Formula  Space group  Method  Specific isochoric heat capacity c_v at T = 298 K [J/g·K]
SrNi3(CO3)4  R32, no. 155  r2SCAN+U  0.616